Simulation summary

compound	symmetry	theory	result
rhombohedral Zr$_{2}$TaMoC$_{4}$	#160	DFT (r2SCAN)	unit cell volume (hexagonal axes) 283.2 Å³; number of atoms in the cell 24
trigonal ZrSnSe$_{2}$Te$_{2}$	#156	vdW-DF2	unit cell volume (Z = 1) 198.2 Å³